Simulation summary

At the r²SCAN level, a (110)-oriented surface of neodymium phosphide NdP$_5$ [P2$_1$/m, monoclinic] (terminated by half a plane of P, with NdP beneath) shows a vacuum work function of 4.6 eV.
At the mBJ level, CaAl2Si2-type BaCd$_2$As$_2$ shows a computed TB-mBJ direct–fundamental bandgap difference ΔE$_g$ of 0.06 eV.
At the r²SCAN shifted to the HSE06 gap level, Li3Ag3ZnF8 [R-3m] shows a static index of refraction (electronic only) of 1.63, an electronic part of the relative permittivity (ε$_{el}$) of 2.66, a n(589 nm) of 1.65, a static electronic birefringence of 0.011, a birefringence at 589 nm of 0.010 and a reciprocal dispersive power of 43.
At the GGA-PBEsol level, the Mg-Zn-Zr-Rh compound MgZn$_3$Zr$_4$Rh$_4$ [I4mm, tetragonal] (uniaxial [001] strain of -1.6%) shows an average volume per atom of 16 Å3/atom.
According to HSE06 + spin-orbit coupling, electrons as charge carriers in C$_{11}$H$_9$CuIN$_3$O [P-1, triclinic] has a Seebeck coefficient α for a doping density of 1e+18/cm³ at 900 K of -726 μV/K, a Seebeck coefficient α for a doping density of 1e+19/cm³ at 900 K of -527 μV/K, a Seebeck coefficient α for a doping density of 1e+20/cm³ at 900 K of -329 μV/K and a Seebeck coefficient α for a doping density of 1e+21/cm³ at 900 K of -126 μV/K.
At the r²SCAN level, Mg2AsN3 [Cmc21] shows an average high-frequency dielectric constant of 4.403 and a n$_{avg}$ (long-wavelength limit, mean over directions) of 2.098.
According to r²SCAN+rVV10, the magnesium indium telluride MgIn$_2$Te$_4$ [R-3m, rhombohedral] has an average net Bader charge per Mg atom of 1.64 e, an average net Bader charge per In atom of 0.81 e and an average net Bader charge per Te atom of -0.82 e.
According to r²SCAN+rVV10, C$_3$H$_5$BrCuN$_3$S [P2$_1$/c, monoclinic] has a hole effective mass perpendicular to the bc plane of 41 mₑ.
At the PBEsol+D3 level, AgInSe2 [P3m1] shows an average DOS within approximately ±0.2 eV of the Fermi level of 0.187 states/eV per atom and an average v$_F$ of 2.632 10⁵ m/s.
At the r²SCAN+rVV10 and r²SCAN level, the cesium titanium chloride Cs$_2$TiCl$_6$ [Fm-3m, cubic] shows an electron Fröhlich coupling constant of 6.04, a Fröhlich α (holes) of 5.48, a binding energy of the hole polaron of 161 meV and an effective longitudinal optical phonon frequency of 27 meV.
According to r²SCAN, the Y-Ir-In compound Y$_3$Ir$_2$In$_3$ [P-62m, hexagonal] has an interband ε$_2$ at 0.5 eV of 112, an interband ε$_2$ at 0.75 eV of 78, an interband ε$_2$ at 1 eV of 42, an interband ε$_2$ at 1.25 eV of 33, an interband ε$_2$ at 1.5 eV of 20 and an interband ε$_2$ at 2 eV of 16.
According to r²SCAN, Y3MnNi8 [R3m] (remark: metallic, and in good metals electrons carry most of the heat) has a bulk-to-shear modulus ratio of 2.54, a longitudinal elastic wave velocity (v$_l$) of 5.18 km/s, a v$_t$ of 2.63 km/s, an average sound speed v$_{avg}$ of 2.95 km/s, a θ$_{Debye}$ of 361 K and a theoretical minimum κ$_L$ of 0.98 W/(m K).
According to AM05, a (10-10)-oriented surface of W-Ni compound WNi$_2$ [P6/mmm, hexagonal] (10.5 Å thick layer) has a vacuum work function of 4.5 eV.
According to r²SCAN+rVV10, amorphous Al62Si28Zr10 oxide (remark: a learned potential made the glass) has a mass per unit volume of 3.160 g/cm3, a Young's modulus of 113.358 GPa, a ⟨CN_cation⟩ of 4.505, an average bond distance of 1.804 Å and an energy of formation of -3.159 eV atom⁻¹.
At the r²SCAN level, the La-Ag-Zn compound La$_3$AgZn$_8$ [R3m, rhombohedral] shows an interband ε$_2$ at 3 eV of 11 and an interband ε$_2$ at 5 eV of 6.4.
At the TASK level, the calcium tin lead telluride Ca$_3$Sn$_2$PbTe$_6$ [C2/m, monoclinic] (+1% equibiaxial strain in (001), other strain components zero) shows a computed min. direct gap of 1.066 eV.